First-principles data

RhRu₅ (Cm), dilute Mg impurity / r2SCAN meta-GGA / dilute heat of solution of Mg 0.25 eV / enthalpy of dissolution per Mg atom at saturation 1.27 eV / Mg solute misfit volume ΔV 2.4 Å3